{"compound": "tetragonal TiFeCoGe (titanium iron cobalt germanide)", "space_group": "P4/nmm, #129", "method": "DFT (r2SCAN)", "conventional cell volume (Z = 2) [Å³]": 97.92}